Calculated properties

hexagonal cadmium monosulfide by DFT (r2SCAN) -> cell volume V 101.9 Å³, number of formula units Z 2, volume per atom 25.48 Å³
NaLiTa2O6 (space group R3) by DFT (PBE) -> cell volume V (hexagonal axes, 30 atoms) 350.6 Å³
TiHf2CN2 (space group No. 107) by DFT (PBEsol) -> cell volume V 132.5 Å³, number of atoms in the cell 12, volume per atom 11.04 Å³
Tm3S4 (space group No. 12) by r2SCAN+rVV10 -> cell volume V (14 atoms) 316.4 Å³
ytterbium dichloride (space group No. 61) by DFT (r2SCAN) -> cell volume V (24 atoms) 591.4 Å³
Pd2Mg (space group No. 62) by PET-OMat-S (machine-learned potential) -> cell volume V 189.2 Å³, number of formula units Z 4
Mn3Na5Sb2O10 (space group No. 1) by r2SCAN+U -> cell volume V 480.4 Å³, number of atoms in the cell 40
Ca2WInO6 (space group Fm-3m) by DFT (r2SCAN) -> cell volume V (40 atoms) 524.9 Å³
GaTi4S8 (space group F-43m) by DFT (r2SCAN) -> cell volume V 1000 Å³, number of atoms in the cell 52
RhCuRb2Cl6 (space group No. 164) by r2SCAN+rVV10 -> cell volume V 241.1 Å³, number of formula units Z 1
Cu3PtY4 (space group No. 25) by vdW-DF2 -> cell volume V 186.8 Å³, number of atoms in the cell 8
Al5P3Sb2 (space group No. 8) by PET-MAD-S 1.6 (machine-learned potential) -> cell volume V 475.3 Å³, number of formula units Z 2